First-principles data

crystal	space group	case	functional	intrinsic resistivity at 300 K [μΩ cm]
TiWN	P3m1	on the lattice of TiWC	GGA-PBEsol	17.0
BaCaRh2H6	P4mm	-	r2SCAN meta-GGA	3.4